DFT results

According to r²SCAN, CrO₆Y₂ [C2/c, no. 15] (at a temperature of 300 K) has a lattice thermal conductivity within one 100 nm grain (a) of 1.3 W/(m K), a lattice thermal conductivity within one 100 nm grain (b) of 1.9 W/(m K) and a lattice thermal conductivity within one 100 nm grain (c) of 1.8 W/(m K).
According to r2SCAN+U, AgCrF₄O [P1̄, no. 2] (at a temperature of 300 K) (remark: metallic, and in good metals electrons carry most of the heat; the lattice part leaves out scattering by electrons, so may be too high) has a lattice thermal conductivity within one 100 nm grain (a) of 3.9 W/(m K), a lattice thermal conductivity within one 100 nm grain (b) of 2.0 W/(m K) and a lattice thermal conductivity within one 100 nm grain (c) of 3.0 W/(m K).
At the r2SCAN+rVV10 level, In₂MnS₃Se [P1, no. 1] (at a temperature of 600 K) shows a lattice thermal conductivity within one 100 nm grain (a) of 1.4 W/(m K), a lattice thermal conductivity within one 100 nm grain (b) of 1.4 W/(m K) and a lattice thermal conductivity within one 100 nm grain (c) of 1.9 W/(m K).
According to r²SCAN, apatite-type ClO₁₂P₃Sr₅ (at a temperature of 300 K) has a lattice thermal conductivity within one 100 nm grain (a) of 1.0 W/(m K), a lattice thermal conductivity within one 100 nm grain (b) of 1.0 W/(m K) and a lattice thermal conductivity within one 100 nm grain (c) of 1.2 W/(m K).
According to r²SCAN, Cu2Cr3SnS8 [R-3m] (at 300 K) (remark: metallic, and in good metals electrons carry most of the heat; the lattice part leaves out scattering by electrons, so may be too high) has a lattice thermal conductivity within one 100 nm grain (a) of 4.7 W/(m K), a lattice thermal conductivity within one 100 nm grain (b) of 4.7 W/(m K) and a lattice thermal conductivity within one 100 nm grain (c) of 4.5 W/(m K).
According to r2SCAN+rVV10, AlBa₂S₅Sc [Cmc2₁, no. 36] (at a temperature of 300 K) has a lattice thermal conductivity within one 100 nm grain (a) of 3.5 W/(m K), a lattice thermal conductivity within one 100 nm grain (b) of 0.85 W/(m K) and a lattice thermal conductivity within one 100 nm grain (c) of 1.2 W/(m K).
At the r²SCAN level, BaMnO₂Se [Cmcm, no. 63] (at a temperature of 300 K) shows a lattice thermal conductivity within one 100 nm grain (a) of 4.4 W/(m K), a lattice thermal conductivity within one 100 nm grain (b) of 1.6 W/(m K) and a lattice thermal conductivity within one 100 nm grain (c) of 14 W/(m K).
At the r2SCAN+U level, CoInLa₂O₆ [P2₁/c, no. 14] (at a temperature of 300 K) shows a lattice thermal conductivity within one 100 nm grain (a) of 3.0 W/(m K), a lattice thermal conductivity within one 100 nm grain (b) of 2.7 W/(m K) and a lattice thermal conductivity within one 100 nm grain (c) of 3.0 W/(m K).
At the r²SCAN level, CeOSbZn [P4/nmm, no. 129] (at a temperature of 300 K) shows a lattice thermal conductivity within one 100 nm grain (a) of 2.5 W/(m K), a lattice thermal conductivity within one 100 nm grain (b) of 2.5 W/(m K) and a lattice thermal conductivity within one 100 nm grain (c) of 0.70 W/(m K).
According to r²SCAN, GaAlN2 [I-42d] (at 300 K) has a lattice thermal conductivity within one 100 nm grain (a) of 27 W/(m K), a lattice thermal conductivity within one 100 nm grain (b) of 27 W/(m K) and a lattice thermal conductivity within one 100 nm grain (c) of 28 W/(m K).
According to r²SCAN, ordered Ge₀.₅Si₀.₅ [P3̄m1, no. 164] (at a temperature of 600 K) has a lattice thermal conductivity within one 100 nm grain (a) of 17 W/(m K), a lattice thermal conductivity within one 100 nm grain (b) of 17 W/(m K) and a lattice thermal conductivity within one 100 nm grain (c) of 7.9 W/(m K).
According to r2SCAN+rVV10, Ga₂S₃ [Cm, no. 8] (at a temperature of 600 K) has a lattice thermal conductivity within one 100 nm grain (a) of 1.1 W/(m K), a lattice thermal conductivity within one 100 nm grain (b) of 5.5 W/(m K) and a lattice thermal conductivity within one 100 nm grain (c) of 1.4 W/(m K).
According to r²SCAN, CaCoOS [P63mc] (at 600 K) has a lattice thermal conductivity within one 100 nm grain (a) of 3.8 W/(m K), a lattice thermal conductivity within one 100 nm grain (b) of 3.8 W/(m K) and a lattice thermal conductivity within one 100 nm grain (c) of 2.3 W/(m K).
According to r²SCAN, O₄Y₂Zn [C2/m, no. 12] (at a temperature of 300 K) has a lattice thermal conductivity within one 100 nm grain (a) of 1.8 W/(m K), a lattice thermal conductivity within one 100 nm grain (b) of 1.7 W/(m K) and a lattice thermal conductivity within one 100 nm grain (c) of 1.8 W/(m K).
At the r2SCAN+U level, BaCaF₇Fe [P2/c, no. 13] (at a temperature of 300 K) shows a lattice thermal conductivity within one 100 nm grain (a) of 1.1 W/(m K), a lattice thermal conductivity within one 100 nm grain (b) of 0.92 W/(m K) and a lattice thermal conductivity within one 100 nm grain (c) of 0.80 W/(m K).
According to r2SCAN+rVV10, NbP2S6 [P1] (at 600 K) has a lattice thermal conductivity within one 100 nm grain (a) of 1.9 W/(m K), a lattice thermal conductivity within one 100 nm grain (b) of 1.9 W/(m K) and a lattice thermal conductivity within one 100 nm grain (c) of 0.85 W/(m K).
According to r2SCAN+rVV10, Ba₂GaScSe₅ [Cmc2₁, no. 36] (at a temperature of 600 K) has a lattice thermal conductivity within one 100 nm grain (a) of 1.6 W/(m K), a lattice thermal conductivity within one 100 nm grain (b) of 0.46 W/(m K) and a lattice thermal conductivity within one 100 nm grain (c) of 0.61 W/(m K).
According to r2SCAN+rVV10, Se₂TlTm [R3̄m, no. 166] (at a temperature of 600 K) has a lattice thermal conductivity within one 100 nm grain (a) of 0.72 W/(m K), a lattice thermal conductivity within one 100 nm grain (b) of 0.72 W/(m K) and a lattice thermal conductivity within one 100 nm grain (c) of 0.48 W/(m K).
At the r2SCAN+U level, triclinic perovskite BiNiO₃ (at a temperature of 300 K) shows a lattice thermal conductivity within one 100 nm grain (a) of 2.4 W/(m K), a lattice thermal conductivity within one 100 nm grain (b) of 2.2 W/(m K) and a lattice thermal conductivity within one 100 nm grain (c) of 2.1 W/(m K).
According to r²SCAN, AlB₁₄Mg [Imma, no. 74] (at a temperature of 600 K) (remark: metallic, and in good metals electrons carry most of the heat; the lattice part leaves out scattering by electrons, so may be too high) has a lattice thermal conductivity within one 100 nm grain (a) of 6.6 W/(m K), a lattice thermal conductivity within one 100 nm grain (b) of 4.2 W/(m K) and a lattice thermal conductivity within one 100 nm grain (c) of 5.4 W/(m K).
According to r²SCAN, melilite-type Eu₂MgO₇Si₂ (at a temperature of 300 K) has a lattice thermal conductivity within one 100 nm grain (a) of 1.8 W/(m K), a lattice thermal conductivity within one 100 nm grain (b) of 1.8 W/(m K) and a lattice thermal conductivity within one 100 nm grain (c) of 1.1 W/(m K).
According to r²SCAN, Ba₅Ir₂O₉ [P321, no. 150] (at a temperature of 300 K) has a lattice thermal conductivity within one 100 nm grain (a) of 1.1 W/(m K), a lattice thermal conductivity within one 100 nm grain (b) of 1.1 W/(m K) and a lattice thermal conductivity within one 100 nm grain (c) of 1.9 W/(m K).
At the r2SCAN+U level, o-DyMnO₃ (at a temperature of 600 K) shows a lattice thermal conductivity within one 100 nm grain (a) of 2.2 W/(m K), a lattice thermal conductivity within one 100 nm grain (b) of 3.1 W/(m K) and a lattice thermal conductivity within one 100 nm grain (c) of 2.4 W/(m K).
According to r2SCAN+rVV10, CsCd4P3 [P4/mmm] (at 300 K) has a lattice thermal conductivity within one 100 nm grain (a) of 1.5 W/(m K), a lattice thermal conductivity within one 100 nm grain (b) of 1.5 W/(m K) and a lattice thermal conductivity within one 100 nm grain (c) of 0.48 W/(m K).